Computed values

According to r2SCAN meta-GGA, ZrLi2Br5Cl (Cc) has a volume of the conventional unit cell of 998.6 Å³ and a number of formula units Z of 4.

At the BLYP level, K3Mo10O30 (C2/m) shows a volume of the conventional unit cell (86 atoms) of 1348 Å³ and a volume per atom of 15.68 Å³.

According to HSE06 hybrid DFT, the sodium ruthenium oxide NaRuO3 (R-3) has a volume of the conventional unit cell (hexagonal axes, Z = 6) of 369.0 Å³.

At the r2SCAN+rVV10 level, Sr2STe (P4/mmm) shows a volume of the conventional unit cell (4 atoms) of 130.4 Å³.

According to r2SCAN meta-GGA, the beryllium aluminum carbide Be3Al2C3 (R-3m) has a volume of the conventional unit cell (hexagonal axes, Z = 6) of 424.8 Å³.

At the DFT (PBE) level, zinc-blende InSb (F-43m) shows a volume of the conventional unit cell of 292.8 Å³ and a number of atoms in the cell of 8.

At the DFT (PBEsol) level, the barium strontium lead oxide BaSr2PbO5 (P-42m) shows a volume of the conventional unit cell (9 atoms) of 172.3 Å³.

At the r2SCAN meta-GGA level, ordered In0.5Al0.5BO3 (R-3) shows a volume of the conventional unit cell (hexagonal axes) of 273.6 Å³, a number of atoms in the cell of 30 and a volume per atom of 9.120 Å³.